Simulation summary

Na3BF6 (C2/m, no. 12) by r²SCAN => computed E_g 6.92 eV
RhNiCr (Cmcm, no. 63) by r²SCAN => computed E_g 0.00 eV